Calculated properties

Formula  Space group  Method  Result
Ba2LiSn6  P-3m1  r²SCAN  cell volume V 270.5 Å³; number of atoms in the cell 9
Nb2Ti3V4  P-3m1  HISS  cell volume V (9 atoms) 139.5 Å³; volume per atom 15.50 Å³
Ca4SeSr2Te5  C2/m  PET-MAD-S 1.6+D3(BJ) (machine-learned potential)  cell volume V (Z = 2) 775.9 Å³
Ca6SnSiO2  I4/mmm  GGA-PBEsol  cell volume V 421.3 Å³; number of formula units Z 2